H-type lanthanum pyrosilicate, B in an interstitial position | r²SCAN | binding energy of one added B atom -3.31 eV | volume that one added B atom takes up 14.8 Å³ | change of the cell's net moment with one B atom added 1 μB